DFT results

Task: estimate the PBEsol result for PdAuIn4 (P4/mmm).
Answer: unit cell volume 133.8 Å³ and number of formula units Z 1

Task: estimate the vdW-DF2 result for In₂GaAs₃ (Imm2).
Answer: unit cell volume 365.4 Å³ and number of atoms in the cell 12

Q: What does r²SCAN give for CoPTe (P2₁3)?
A: The unit cell volume (12 atoms) is 198.6 Å³ and the volume per atom is 16.55 Å³.

Task: estimate the r2SCAN+rVV10 result for Tl₃AsBr₆ (P2₁/c).
Answer: unit cell volume 652.4 Å³ and number of formula units Z 2

Q: What does PBEsol give for In₄BNP₄ (R3m)?
A: The unit cell volume (hexagonal axes) is 612.7 Å³ and the number of atoms in the cell is 30.

Q: What does SevenNet-0 (machine-learned potential) give for Pt₄GeSi (Pmn2₁) (remark: doubtful: it relaxed to a cell whose proportions differ from the given one's by over 8%)?
A: The unit cell volume is 189.9 Å³ and the number of formula units Z is 2.

Task: estimate the r²SCAN result for NaSc₇Ta₂C₆Cl₆ (C2/m).
Answer: unit cell volume (Z = 2) 718.1 Å³ and volume per atom 16.32 Å³

Task: estimate the r2SCAN+rVV10 result for SnIn₂S₂Te₂ (R3m).
Answer: unit cell volume (hexagonal axes) 565.8 Å³ and number of formula units Z 3

Task: estimate the r2SCAN+SOC result for AgHg₂InSe₃S (Cm).
Answer: unit cell volume (16 atoms) 443.1 Å³

Task: estimate the r²SCAN result for Ti4Ru (R-3m).
Answer: unit cell volume (hexagonal axes, Z = 3) 238.9 Å³ and volume per atom 15.93 Å³

Q: What does r²SCAN give for Ag3(PF6)Cl2 (C2/m)?
A: The unit cell volume (Z = 2) is 396.2 Å³ and the volume per atom is 16.51 Å³.

Q: What does r²SCAN give for YPt (Pm-3m)?
A: The unit cell volume is 42.22 Å³, the number of formula units Z is 1 and the volume per atom is 21.11 Å³.

Q: What does MACE-MPA-0 (machine-learned potential) give for CaPbC₂O₆ (R3̄)?
A: The unit cell volume (hexagonal axes, 30 atoms) is 419.1 Å³ and the volume per atom is 13.97 Å³.

Task: estimate the PBE result for InAlPAs (R3m).
Answer: unit cell volume (hexagonal axes, 12 atoms) 300.4 Å³

Task: estimate the r2SCAN+rVV10 result for C₄H₁₂AlN (P2₁/c).
Answer: unit cell volume 631.4 Å³, number of formula units Z 4 and volume per atom 8.770 Å³

Q: What does PBEsol give for Cs₂Pd (Fm3̄m)?
A: The unit cell volume (Z = 4) is 546.4 Å³ and the volume per atom is 45.53 Å³.